First-principles data

According to r²SCAN, monoclinic Ti₂Nb₄Ge₃C₃ (C2/c, monoclinic) has an E_hull of 23 meV atom⁻¹, a cohesive energy of 6.49 eV per atom, an electronic density of states at the Fermi level N(EF) of 0.49 per eV per atom, an unrenormalized Sommerfeld coefficient γ0 of 13.7 mJ/(mol K²) and a theoretical density of 7.14 g/cm³.

According to r2SCAN+rVV10, hexagonal RbTaTe₃ (P6₃/mmc, hexagonal) has an E_hull of 17 meV atom⁻¹, a cohesive energy of 4.02 eV per atom, an electronic density of states at the Fermi level N(EF) of 0.39 per eV per atom, an unrenormalized Sommerfeld coefficient γ0 of 4.55 mJ/(mol K²), a theoretical density of 6.32 g/cm³ and a formation energy per atom including spin-orbit coupling of -0.692 eV per atom.

At the r²SCAN level, orthorhombic Pd₆Cu₅P (Immm, orthorhombic) shows an E_hull of 13 meV atom⁻¹, a cohesive energy of 4.19 eV per atom, an electronic density of states at the Fermi level N(EF) of 0.28 per eV per atom, an unrenormalized Sommerfeld coefficient γ0 of 7.9 mJ/(mol K²) and a theoretical density of 10.3 g/cm³.

According to r²SCAN, DyRhSn (P-62m) (remark: 4f levels left out) has an E_hull of 0.0 meV atom⁻¹, an electronic density of states at the Fermi level N(EF) of 0.58 per eV per atom, an unrenormalized Sommerfeld coefficient γ0 of 4.11 mJ/(mol K²), a theoretical density of 10.24 g/cm³ and a formation energy per atom including spin-orbit coupling of -0.972 eV per atom.

At the r²SCAN level, ScPd5In4 (P4/mmm) shows an E_hull of 42 meV atom⁻¹, a cohesive energy of 4.07 eV per atom, an electronic density of states at the Fermi level N(EF) of 0.37 per eV per atom, an unrenormalized Sommerfeld coefficient γ0 of 8.7 mJ/(mol K²) and a theoretical density of 9.82 g/cm³.

According to r²SCAN, monoclinic CrFeGe₂ (P2₁, monoclinic) has an E_hull of 93 meV atom⁻¹, a cohesive energy of 3.91 eV per atom, an electronic density of states at the Fermi level N(EF) of 0.27 per eV per atom, an unrenormalized Sommerfeld coefficient γ0 of 2.56 mJ/(mol K²) and a theoretical density of 7.81 g/cm³.

At the r²SCAN level, monoclinic Ba₃Au₃In (C2/m, monoclinic) shows an E_hull of 37 meV atom⁻¹, a cohesive energy of 3.41 eV per atom, an electronic density of states at the Fermi level N(EF) of 0.61 per eV per atom, an unrenormalized Sommerfeld coefficient γ0 of 10.01 mJ/(mol K²), a theoretical density of 8.16 g/cm³ and a formation energy per atom including spin-orbit coupling of -0.726 eV per atom.

According to r²SCAN, tetragonal BaPd₂F₁₁ (I4/mcm, tetragonal) has an E_hull of 40 meV atom⁻¹, a cohesive energy of 3.37 eV per atom, an electronic density of states at the Fermi level N(EF) of 0.74 per eV per atom, an unrenormalized Sommerfeld coefficient γ0 of 24.5 mJ/(mol K²) and a theoretical density of 4.00 g/cm³.

At the r²SCAN level, tetragonal SrPd₂GaAs (P4/nmm, tetragonal) shows an E_hull of 97 meV atom⁻¹, a cohesive energy of 3.95 eV per atom, an electronic density of states at the Fermi level N(EF) of 0.63 per eV per atom, an unrenormalized Sommerfeld coefficient γ0 of 7.50 mJ/(mol K²) and a theoretical density of 7.48 g/cm³.

At the r²SCAN level, rhombohedral Sr₂Ag₁₂Zn₅ (R3̄m, rhombohedral) shows an E_hull of 24 meV atom⁻¹, a cohesive energy of 2.52 eV per atom, an electronic density of states at the Fermi level N(EF) of 0.34 per eV per atom, an unrenormalized Sommerfeld coefficient γ0 of 15.4 mJ/(mol K²) and a theoretical density of 8.26 g/cm³.

According to r²SCAN, monoclinic PdAg₂ (C2/m, monoclinic) has an E_hull of 7 meV atom⁻¹, a cohesive energy of 3.35 eV per atom, an electronic density of states at the Fermi level N(EF) of 0.29 per eV per atom, an unrenormalized Sommerfeld coefficient γ0 of 2.04 mJ/(mol K²) and a theoretical density of 10.89 g/cm³.

According to r²SCAN, tetragonal CaIr₂GaGe (P4/nmm, tetragonal) has an E_hull of 0.0 meV atom⁻¹, a cohesive energy of 5.34 eV per atom, an electronic density of states at the Fermi level N(EF) of 0.35 per eV per atom, an unrenormalized Sommerfeld coefficient γ0 of 4.10 mJ/(mol K²), a theoretical density of 10.51 g/cm³ and a formation energy per atom including spin-orbit coupling of -0.709 eV per atom.

According to r²SCAN, monoclinic Ta₂V₃Si₄ (P2₁/c, monoclinic) has an E_hull of 12 meV atom⁻¹, a cohesive energy of 6.00 eV per atom, an electronic density of states at the Fermi level N(EF) of 0.62 per eV per atom, an unrenormalized Sommerfeld coefficient γ0 of 13.14 mJ/(mol K²), a theoretical density of 8.37 g/cm³ and a formation energy per atom including spin-orbit coupling of -0.600 eV per atom.

According to r²SCAN, orthorhombic CrRhAs₂ (Pmc2₁, orthorhombic) has an E_hull of 49 meV atom⁻¹, a cohesive energy of 4.09 eV per atom, an electronic density of states at the Fermi level N(EF) of 0.38 per eV per atom, an unrenormalized Sommerfeld coefficient γ0 of 3.60 mJ/(mol K²) and a theoretical density of 8.08 g/cm³.

At the r²SCAN level, hexagonal Hf₆AuAl₂ (P6̄2m, hexagonal) shows an E_hull of 26 meV atom⁻¹, a cohesive energy of 5.78 eV per atom, an electronic density of states at the Fermi level N(EF) of 0.65 per eV per atom, an unrenormalized Sommerfeld coefficient γ0 of 13.86 mJ/(mol K²), a theoretical density of 11.97 g/cm³ and a formation energy per atom including spin-orbit coupling of -0.376 eV per atom.

At the r²SCAN level, hexagonal CaAgAl (P6̄2m, hexagonal) shows an E_hull of 28 meV atom⁻¹, a cohesive energy of 3.16 eV per atom, an electronic density of states at the Fermi level N(EF) of 0.47 per eV per atom, an unrenormalized Sommerfeld coefficient γ0 of 3.33 mJ/(mol K²) and a theoretical density of 4.38 g/cm³.

At the r²SCAN level, tetragonal ErFe₂Si₂ (I4/mmm, tetragonal) shows an E_hull of 0.0 meV atom⁻¹, an electronic density of states at the Fermi level N(EF) of 0.28 per eV per atom, an unrenormalized Sommerfeld coefficient γ0 of 3.30 mJ/(mol K²), a theoretical density of 7.28 g/cm³ and a net magnetisation without the 4f contribution of 4.98 μB per formula unit.

At the r²SCAN level, tetragonal NbV₂Ga (P4/mmm, tetragonal) shows an E_hull of 85 meV atom⁻¹, a cohesive energy of 4.86 eV per atom, an electronic density of states at the Fermi level N(EF) of 0.52 per eV per atom, an unrenormalized Sommerfeld coefficient γ0 of 4.92 mJ/(mol K²) and a theoretical density of 7.17 g/cm³.

According to r²SCAN, orthorhombic Hf₂RhIr (Cmcm, orthorhombic) has an E_hull of 0.0 meV atom⁻¹, a cohesive energy of 7.35 eV per atom, an electronic density of states at the Fermi level N(EF) of 0.33 per eV per atom, an unrenormalized Sommerfeld coefficient γ0 of 3.08 mJ/(mol K²), a theoretical density of 15.23 g/cm³ and a formation energy per atom including spin-orbit coupling of -1.029 eV per atom.

At the r²SCAN level, orthorhombic CaLaAg₄ (Imm2, orthorhombic) shows an E_hull of 0.0 meV atom⁻¹, a cohesive energy of 3.21 eV per atom, an electronic density of states at the Fermi level N(EF) of 0.57 per eV per atom, an unrenormalized Sommerfeld coefficient γ0 of 8.10 mJ/(mol K²) and a theoretical density of 7.11 g/cm³.

At the r2SCAN+rVV10 level, InPa2Se6 (C2/m) shows an E_hull of 7 meV atom⁻¹, a cohesive energy of 4.93 eV per atom, an electronic density of states at the Fermi level N(EF) of 0.29 per eV per atom, an unrenormalized Sommerfeld coefficient γ0 of 6.03 mJ/(mol K²), a theoretical density of 7.71 g/cm³ and a formation energy per atom including spin-orbit coupling of -1.319 eV per atom.

At the r²SCAN level, orthorhombic Ca₃Ga₂Sn₂ (Immm, orthorhombic) shows an E_hull of 10 meV atom⁻¹, a cohesive energy of 3.31 eV per atom, an electronic density of states at the Fermi level N(EF) of 0.25 per eV per atom, an unrenormalized Sommerfeld coefficient γ0 of 4.20 mJ/(mol K²), a theoretical density of 4.32 g/cm³ and a formation energy per atom including spin-orbit coupling of -0.677 eV per atom.

According to r²SCAN, Sc2Ni3Zn (P63/mmc) has an E_hull of 1 meV atom⁻¹, a cohesive energy of 4.40 eV per atom, an electronic density of states at the Fermi level N(EF) of 0.60 per eV per atom, an unrenormalized Sommerfeld coefficient γ0 of 8.46 mJ/(mol K²) and a theoretical density of 6.53 g/cm³.

At the r²SCAN level, tetragonal CrPdAu₂ (P4/mmm, tetragonal) shows an E_hull of 0.0 meV atom⁻¹, a cohesive energy of 3.76 eV per atom, an electronic density of states at the Fermi level N(EF) of 0.39 per eV per atom, an unrenormalized Sommerfeld coefficient γ0 of 3.72 mJ/(mol K²), a theoretical density of 14.06 g/cm³ and a formation energy per atom including spin-orbit coupling of -0.163 eV per atom.